Computed values

HfO2(100) [Pca21] on tetragonal Ba2OTe(001) was studied in r2SCAN+rVV10, where its work of separation equals 0.77 J/m², its shortest distance across equals 2.81 Å and its interface dipole equals 1.51 eV. Within r2SCAN+rVV10, tetragonal MoB(001) on tetragonal Ca4As2O(001) (remark: this method failed a lab check: work of separation) is found to have a work of separation of 1.34 J/m². hexagonal Re(0001) on cubic BeSe(111)B, lattice match 2 was studied in r2SCAN+rVV10 (remark: this method failed a lab check: work of separation), where its work of separation equals 1.60 J/m². Pmc21 InGaN2(110) [wurtzite (10-10)] on Cmcm BaPdS2(010) was studied in r2SCAN+rVV10, where its work of separation equals 1.55 J/m², its shortest distance across equals 2.61 Å and its interface dipole equals 1.83 eV. Within r2SCAN+rVV10, rutile-type ZnF2(110) covered by Re(0001) (remark: this method failed a lab check: a work of adhesion's change between two substrates) is found to have a work of separation of 0.88 J/m², a work of adhesion (at most twice the metal's surface energy) of 0.88 J/m² and a contact angle of 137 degrees. Within r2SCAN+rVV10, orthorhombic RuP2(101) on orthorhombic FeAs2(101) is found to have a work of separation of 2.72 J/m², a shortest distance across of 2.29 Å and an interface dipole of 0.205 eV. cubic VTc(110) on tetragonal AgGaSe2(101), lattice match 2 was studied in r2SCAN+rVV10 (remark: this method failed a lab check: work of separation), where its work of separation equals 2.25 J/m². tetragonal LaOCl(001) on cubic GaAs(100) was studied in r2SCAN+rVV10, where its work of separation equals 0.490 J/m², its shortest distance across equals 2.82 Å and its interface dipole equals -0.114 eV.